DFT results

* lithium magnesium ruthenium hydride (LiMg$_2$RuH$_7$) in P6$_3$/mmc, native magnesium interstitial (Mg$_{i}$): r2SCAN with HSE06 band edges (remark: further charges may be stable) trap level E$_t$ − E$_v$ (+1/0) 3.66 eV, trap depth E$_c$ − E$_t$ (+1/0) 0.88 eV
* CdCu$_4$S$_8$Sn$_2$Zn in P$\bar{4}$2m, aluminum-for-zinc substitution (Al$_{Zn}$): HSE trap level E$_t$ − E$_v$ (+1/0) 1.12 eV, trap depth E$_c$ − E$_t$ (+1/0) 0.01 eV
* BaO$_7$S$_2$ in P$\bar{1}$, hydrogen interstitial (H$_{i}$): r2SCAN with HSE06 band edges trap level E$_t$ − E$_v$ (+1/-1) 2.90 eV, trap depth E$_c$ − E$_t$ (+1/-1) 4.12 eV
* Gd2S3-type Y2O3 in Pnma, Zr on Y's site, site 4c at 0.26 0.25 0.95: HSE (remark: further charges may be stable) trap level E$_t$ − E$_v$ (+1/0) 4.26 eV, trap depth E$_c$ − E$_t$ (+1/0) 0.02 eV